[r2SCAN] YWO4Cl (C2/m): density = 5.06 g/cm³, energy above competing phases = -31 meV/atom, cohesive energy = 6.35 eV/atom
[HSE06] Cd3AsI3 (Cm): theoretical least direct gap = 1.72 eV
[r2SCAN] CaCoC (P42/mmc): formation energy = 0.08 eV per atom
[r2SCAN] Y3C2 (P-3m1): density = 4.54 g/cm³, energy above competing phases = 10 meV/atom, cohesive energy = 5.94 eV/atom, states at Fermi level = 0.32 per eV per atom
[PBEsol] Y3Rh2Ge3 (Cmcm): density = 7.36 g/cm³, states at Fermi level = 0.46 per eV per atom
[r2SCAN+U] Li3Fe2Si2O8 (P1): largest atomic moment = 3.82 μB, magnetisation = 0.00 T, lead of parallel spins over the best other order = -5 meV per magnetic atom
[PBEsol] Nb3V (Fm-3m): bulk modulus = 183 GPa
[LDA] AlB2N2P (P3m1): formation energy = -0.80 eV per atom
[r2SCAN] BaFeBr4 (P-42_1c): density = 4.18 g/cm³, energy above competing phases = 32 meV/atom, cohesive energy = 3.61 eV/atom
[r2SCAN] CoNi3Ge3Sb (Pm), no spin: bulk modulus = 138 GPa
[PBE] KWMoO6 (F-43m): theoretical band gap = 0.00 eV
[HSEsol] InGaBP3(11-20) surface (P3m1), 7.5 Å slab: theoretical band gap = 1.52 eV